PBEsol+DMFT predicts that GaNbZr in I4/mmm has an electronic heat capacity coefficient γ of 7.068 mJ/(mol K²).

r2SCAN meta-GGA gives Ga₂CoSc₂ in C2/m an energy above hull of 56 meV/atom, a cohesive energy of 4.22 eV/atom, a states at Fermi level of 0.52 per eV per atom, an unenhanced Sommerfeld coefficient of 6.15 mJ/(mol K²) and a density of 5.51 g/cm³.

r2SCAN+U predicts that Fe₅CuO₈ in F4̄3m has a vibrational entropy (50 K) of 13 J/(mol K), a vibrational entropy (100 K) of 56 J/(mol K), a vibrational entropy (200 K) of 164 J/(mol K), a vibrational entropy (298 K) of 263 J/(mol K), a vibrational entropy (600 K) of 476 J/(mol K) and a vibrational entropy (1000 K) of 647 J/(mol K).

r2SCAN meta-GGA predicts that Sn₂Ba₃ in P4₃2₁2 has a vibrational entropy (50 K) of 58.5 J/(mol K), a vibrational entropy (100 K) of 128.0 J/(mol K), a vibrational entropy (200 K) of 209.5 J/(mol K), a vibrational entropy (298 K) of 258.0 J/(mol K), a vibrational entropy (600 K) of 345.0 J/(mol K) and a vibrational entropy (1000 K) of 408.5 J/(mol K).

r2SCAN meta-GGA predicts that Au₆Sc₅Ca in Immm has an energy above hull of 21 meV/atom, a cohesive energy of 4.40 eV/atom, a states at Fermi level of 0.59 per eV per atom, an unenhanced Sommerfeld coefficient of 16.6 mJ/(mol K²), a density of 10.05 g/cm³ and a formation energy with spin-orbit coupling of -0.871 eV/atom.

r2SCAN meta-GGA gives Ga₈ZnPt₆ in R3̄ an energy above hull of 7 meV/atom, a cohesive energy of 4.53 eV/atom, a states at Fermi level of 0.22 per eV per atom, an unenhanced Sommerfeld coefficient of 7.7 mJ/(mol K²), a density of 12.2 g/cm³ and a formation energy with spin-orbit coupling of -0.619 eV/atom.

r2SCAN meta-GGA predicts that CaPd8Cu4 in I4/mmm has an energy above hull of 6 meV/atom, a cohesive energy of 4.13 eV/atom, a states at Fermi level of 0.65 per eV per atom, an unenhanced Sommerfeld coefficient of 19.8 mJ/(mol K²) and a density of 9.79 g/cm³.

PBEsol+DMFT gives InAl₂Co₆Zr₃ in Immm an electronic heat capacity coefficient γ of 80.08 mJ/(mol K²).

r2SCAN meta-GGA predicts that NpPN in Cmcm has an energy above hull of 123 meV/atom, a cohesive energy of 5.41 eV/atom, a states at Fermi level of 0.53 per eV per atom, an unenhanced Sommerfeld coefficient of 3.72 mJ/(mol K²), a density of 9.78 g/cm³ and a formation energy with spin-orbit coupling of -1.244 eV/atom.

r2SCAN meta-GGA predicts that Ga₂Zn₂Mg in I4/mmm has an energy above hull of 46 meV/atom, a cohesive energy of 2.12 eV/atom, a states at Fermi level of 0.23 per eV per atom, an unenhanced Sommerfeld coefficient of 2.75 mJ/(mol K²) and a density of 5.60 g/cm³.

r2SCAN meta-GGA predicts that Al₂Zn₄Mg₃ in C2/m has an energy above hull of 69 meV/atom, a cohesive energy of 2.07 eV/atom, a states at Fermi level of 0.33 per eV per atom, an unenhanced Sommerfeld coefficient of 6.93 mJ/(mol K²) and a density of 4.14 g/cm³.

r2SCAN, quasi-harmonic to first order, at constant pressure, with the electrons' part, if any gives YGd₃O₆ in R3̄ a heat capacity at constant pressure at 300 K by r2SCAN of 209 J/(mol K).

r2SCAN meta-GGA predicts that CaY5In3 in P63/mcm has an energy above hull of 0.0 meV/atom, a cohesive energy of 3.82 eV/atom, a states at Fermi level of 0.39 per eV per atom, an unenhanced Sommerfeld coefficient of 8.37 mJ/(mol K²) and a density of 5.34 g/cm³.

r2SCAN meta-GGA gives Rh₄NbLa₂As₃ in P4̄m2 an energy above hull of 93 meV/atom, a cohesive energy of 5.46 eV/atom, a states at Fermi level of 0.33 per eV per atom, an unenhanced Sommerfeld coefficient of 7.7 mJ/(mol K²) and a density of 8.90 g/cm³.

r2SCAN+rVV10, harmonic predicts that Ag2InAlTe4 in I-4 has a ratio of the lowest phonon gap's upper edge to its lower (1 if there is no gap) by r2SCAN of 1.15, a zero-point energy by r2SCAN of 22.9 meV per atom and a vibrational entropy at 298 K by r2SCAN of 356.8 J/(mol K).

r2SCAN meta-GGA predicts that MoSmO₄Cl in C2/m has an isochoric heat capacity (50 K) of 35.7 J/(mol K), an isochoric heat capacity (100 K) of 78.4 J/(mol K), an isochoric heat capacity (200 K) of 119.0 J/(mol K), an isochoric heat capacity (298 K) of 137.9 J/(mol K), an isochoric heat capacity (600 K) of 161.0 J/(mol K) and an isochoric heat capacity (1000 K) of 169.4 J/(mol K).

PBEsol+DMFT gives Nb₂TaN₃ in Cm an electronic heat capacity coefficient γ of 0.540 mJ/(mol K²).

r2SCAN meta-GGA predicts that Sr2MnPt3Ga4 in P-4m2 has an energy above hull of 32 meV/atom, a cohesive energy of 4.31 eV/atom, a states at Fermi level of 0.51 per eV per atom, an unenhanced Sommerfeld coefficient of 12.1 mJ/(mol K²), a density of 9.14 g/cm³ and a formation energy with spin-orbit coupling of -0.772 eV/atom.

r2SCAN meta-GGA gives Ca2Pt4Zn3Ge in P-4m2 an energy above hull of 50 meV/atom, a cohesive energy of 4.29 eV/atom, a states at Fermi level of 0.34 per eV per atom, an unenhanced Sommerfeld coefficient of 8.0 mJ/(mol K²), a density of 10.12 g/cm³ and a formation energy with spin-orbit coupling of -0.746 eV/atom.

r2SCAN, quasi-harmonic to first order, at constant pressure, with the electrons' part, if any predicts that L12 Ni₃Ge has a heat capacity at constant pressure at 300 K by r2SCAN of 96.0 J/(mol K).

PBEsol+DMFT gives NiYGe in P4/nmm an electronic heat capacity coefficient γ of 8.607 mJ/(mol K²).

r2SCAN+rVV10 gives HfS₂ in R3̄m an isochoric heat capacity (50 K) of 17.1 J/(mol K), an isochoric heat capacity (100 K) of 37.5 J/(mol K), an isochoric heat capacity (200 K) of 60.0 J/(mol K), an isochoric heat capacity (298 K) of 67.5 J/(mol K), an isochoric heat capacity (600 K) of 72.9 J/(mol K) and an isochoric heat capacity (1000 K) of 74.1 J/(mol K).

r2SCAN meta-GGA predicts that TiCaN₂ in Pmmn has an isochoric heat capacity (50 K) of 9.2 J/(mol K), an isochoric heat capacity (100 K) of 30.4 J/(mol K), an isochoric heat capacity (200 K) of 60.0 J/(mol K), an isochoric heat capacity (298 K) of 75.2 J/(mol K), an isochoric heat capacity (600 K) of 92.0 J/(mol K) and an isochoric heat capacity (1000 K) of 96.8 J/(mol K).

PET-OMAD-S (machine-learned potential) predicts that Ag₃Ge in Pm3̄m has a lowest optical phonon at the zone centre (negative if imaginary) of 82.04 cm⁻¹, a mean linear thermal expansion coefficient at 300 K of 22.81 10⁻⁶/K, a mean Grüneisen parameter at 300 K of 2.817, a heat capacity at constant pressure at 300 K of 103.28 J/(mol K) and an entropy at 298.15 K of 182.48 J/(mol K).